First-principles data

compound  space group  method  result
triclinic C₁₁H₆Cl₂FN  P1̄, #2  r2SCAN+rVV10  field gradient Vzz (N) -8.76 ×10²¹ V/m²; field gradient's asymmetry (N) 0.15; quadrupole coupling size (N) 4.33 MHz; highest NQR line (N) 3.41 MHz; field gradient Vzz (F) 26.5 ×10²¹ V/m²; field gradient's asymmetry (F) 0.24
tetragonal Sc₄Ru₃Rh  I4/mmm, #139  DFT (r2SCAN)  field gradient Vzz (Sc) 0.15 ×10²¹ V/m²; field gradient's asymmetry (Sc) 0.89; quadrupole coupling size (Sc) 0.780 MHz; highest NQR line (Sc) 0.153 MHz
Ca2SnSbN  P4/mmm  DFT (r2SCAN)  field gradient Vzz (Sb) -21.5 ×10²¹ V/m²; field gradient's asymmetry (Sb) 0.00; quadrupole coupling size (Sb) 283 MHz; highest NQR line (Sb) 84.8 MHz; field gradient Vzz (N) 6.81 ×10²¹ V/m²; field gradient's asymmetry (N) 0.00
Nb2Si2O8(SO4)  Cc  DFT (r2SCAN)  field gradient Vzz (S) -1.79 ×10²¹ V/m²; field gradient's asymmetry (S) 0.63; quadrupole coupling size (S) 3.01 MHz; highest NQR line (S) 1.60 MHz
triclinic C₂₀H₂₂N₂NiO₁₀S₂  P1̄, #2  r2SCAN+rVV10  field gradient Vzz (N) -6.71 ×10²¹ V/m²; field gradient's asymmetry (N) 0.18; quadrupole coupling size (N) 3.32 MHz; highest NQR line (N) 2.64 MHz; field gradient Vzz (Ni) -6.97 ×10²¹ V/m²; field gradient's asymmetry (Ni) 0.54
trigonal FrRbAg₂Te₂  P3̄m1, #164  r2SCAN+rVV10  field gradient Vzz (Ag) 17.6 ×10²¹ V/m²; field gradient's asymmetry (Ag) 0.00; field gradient Vzz (Te) -22.5 ×10²¹ V/m²; field gradient's asymmetry (Te) 0.00
K2MgHfTe4  P2/m  r2SCAN+rVV10  field gradient Vzz (Mg) 0.71 ×10²¹ V/m²; field gradient's asymmetry (Mg) 0.01; quadrupole coupling size (Mg) 3.42 MHz; highest NQR line (Mg) 1.02 MHz; field gradient Vzz (Hf) -9.51 ×10²¹ V/m²; field gradient's asymmetry (Hf) 0.32
monoclinic Ag₃MgF₇  C2/m, #12  DFT (r2SCAN)  field gradient Vzz (Mg) 1.09 ×10²¹ V/m²; field gradient's asymmetry (Mg) 0.14; quadrupole coupling size (Mg) 5.26 MHz; highest NQR line (Mg) 1.57 MHz
tetragonal ScNiIrSi₂  I4̄m2, #119  DFT (r2SCAN)  field gradient Vzz (Sc) -0.17 ×10²¹ V/m²; field gradient's asymmetry (Sc) 0.14; quadrupole coupling size (Sc) 0.912 MHz; highest NQR line (Sc) 0.195 MHz; field gradient Vzz (Ni) -0.51 ×10²¹ V/m²
Rb5Te2Br2  Cmce  r2SCAN+rVV10  field gradient Vzz (Te) 40.0 ×10²¹ V/m²; field gradient's asymmetry (Te) 0.13; field gradient Vzz (Br) -1.34 ×10²¹ V/m²; field gradient's asymmetry (Br) 0.69; quadrupole coupling size (Br) 10.0 MHz; highest NQR line (Br) 5.39 MHz
Pd9Cu2Ag  P4/mmm  DFT (r2SCAN)  field gradient Vzz (Cu) -0.15 ×10²¹ V/m²; field gradient's asymmetry (Cu) 0.00; quadrupole coupling size (Cu) 0.772 MHz; highest NQR line (Cu) 0.386 MHz; field gradient Vzz (Ag) 0.41 ×10²¹ V/m²; field gradient's asymmetry (Ag) 0.00
orthorhombic TlMnBr₃  Pnma, #62  r2SCAN+U+rVV10  field gradient Vzz (Tl) -3.87 ×10²¹ V/m²; field gradient's asymmetry (Tl) 0.05; field gradient Vzz (Mn) -1.34 ×10²¹ V/m²; field gradient's asymmetry (Mn) 0.92; quadrupole coupling size (Mn) 10.7 MHz; highest NQR line (Mn) 2.87 MHz
rhombohedral K₂SrNb₆Cl₁₈  R3̄, #148  DFT (r2SCAN)  field gradient Vzz (K) 0.83 ×10²¹ V/m²; field gradient's asymmetry (K) 0.00; quadrupole coupling size (K) 1.22 MHz; highest NQR line (K) 0.608 MHz; field gradient Vzz (Sr) 0.092 ×10²¹ V/m²; field gradient's asymmetry (Sr) 0.00
monoclinic TlAgMoO₅  C2/c, #15  DFT (r2SCAN)  field gradient Vzz (Tl) -53.8 ×10²¹ V/m²; field gradient's asymmetry (Tl) 0.22; field gradient Vzz (Ag) -11.2 ×10²¹ V/m²; field gradient's asymmetry (Ag) 0.65; field gradient Vzz (Mo) 2.27 ×10²¹ V/m²; field gradient's asymmetry (Mo) 0.35
Bi3CoO6  Cmc21  r2SCAN+U  field gradient Vzz (Co) -8.25 ×10²¹ V/m²; field gradient's asymmetry (Co) 0.30; quadrupole coupling size (Co) 83.7 MHz; highest NQR line (Co) 17.8 MHz
TiMnNi2Pt2Al2  P-4m2  DFT (r2SCAN)  field gradient Vzz (Ti) -1.26 ×10²¹ V/m²; field gradient's asymmetry (Ti) 0.00; quadrupole coupling size (Ti) 7.52 MHz; highest NQR line (Ti) 1.61 MHz; field gradient Vzz (Ni) 3.25 ×10²¹ V/m²
rhombohedral Ba₂Pd₆ZnIn  R3̄, #148  DFT (r2SCAN)  field gradient Vzz (Ba) -7.65 ×10²¹ V/m²; field gradient's asymmetry (Ba) 0.00; quadrupole coupling size (Ba) 43.7 MHz; highest NQR line (Ba) 21.8 MHz; field gradient Vzz (Pd) 10.4 ×10²¹ V/m²; field gradient's asymmetry (Pd) 0.29
orthorhombic Y₂MgNi₂  Cmmm, #65  DFT (r2SCAN)  field gradient Vzz (Y) 1.78 ×10²¹ V/m²; field gradient's asymmetry (Y) 0.99; field gradient Vzz (Mg) -1.49 ×10²¹ V/m²; field gradient's asymmetry (Mg) 0.31; quadrupole coupling size (Mg) 7.16 MHz; highest NQR line (Mg) 2.11 MHz
LiBaLuS3  Cmcm  DFT (r2SCAN)  field gradient Vzz (Li) -0.036 ×10²¹ V/m²; field gradient's asymmetry (Li) 0.05; quadrupole coupling size (Li) 0.035 MHz; highest NQR line (Li) 0.017 MHz; field gradient Vzz (Ba) 2.18 ×10²¹ V/m²; field gradient's asymmetry (Ba) 0.62
rhombohedral Mn₃RuS₆  R3̄, #148  DFT (r2SCAN)  field gradient Vzz (Ru) -1.58 ×10²¹ V/m²; field gradient's asymmetry (Ru) 0.00; quadrupole coupling size (Ru) 17.5 MHz; highest NQR line (Ru) 5.26 MHz; field gradient Vzz (S) 3.83 ×10²¹ V/m²; field gradient's asymmetry (S) 0.12
orthorhombic ordered In₁.₅Ga₀.₅O₃  Cmc2₁, #36  DFT (r2SCAN)  field gradient Vzz (Ga) -6.50 ×10²¹ V/m²; field gradient's asymmetry (Ga) 0.33; quadrupole coupling size (Ga) 26.9 MHz; highest NQR line (Ga) 13.7 MHz
Ti9Cr4Ni  P63/mmc  DFT (r2SCAN)  field gradient Vzz (Ni) 8.96 ×10²¹ V/m²; field gradient's asymmetry (Ni) 0.00; quadrupole coupling size (Ni) 35.1 MHz; highest NQR line (Ni) 17.5 MHz
BaSrZn2In2  P-3m1  DFT (r2SCAN)  field gradient Vzz (In) 14.9 ×10²¹ V/m²; field gradient's asymmetry (In) 0.00; quadrupole coupling size (In) 278 MHz; highest NQR line (In) 46.3 MHz
monoclinic CsFeTiSe₃  P2₁/m, #11  r2SCAN+rVV10  field gradient Vzz (Ti) -2.55 ×10²¹ V/m²; field gradient's asymmetry (Ti) 0.18; quadrupole coupling size (Ti) 15.2 MHz; highest NQR line (Ti) 3.25 MHz